Computed values

| formula | symmetry | functional | result |
|---|---|---|---|
| TaS2 | R-3m | rev-vdW-DF2 | unit cell volume (hexagonal axes, Z = 3) 176.2 Å³ |
| MgLaPt4Al2 | No. 166 | PET-OMAD-S (machine-learned potential) | unit cell volume (hexagonal axes) 421.1 Å³; number of atoms in the cell 24; volume per atom 17.54 Å³ |